Simulation summary

1. monoclinic lanthanum molybdenum nitride (LaMoN3) (#11): r2SCAN lanthanum 5d occupation number per atom 1.3, centre of gravity of the occupied La 5d states with respect to the top of the valence band -2.57 eV, lanthanum 4f occupation number per atom 0.2, centre of gravity of the occupied La 4f states with respect to the top of the valence band -1.48 eV, molybdenum 4d occupation number per atom 3.8, centre of gravity of the occupied Mo 4d states with respect to the top of the valence band -3.71 eV
2. rhombohedral Rb2BaP2O7 (#155): r2SCAN V/N 18.9 Å³ per atom
3. HfZrN (P3m1), (11-20) surface, 8.1 Å film: mBEEF work function Φ 3.06 eV
4. orthorhombic Zn6Pd3O6(BO3)2 (#65): HSE06 magnetic moment per atom 0.00 μB per atom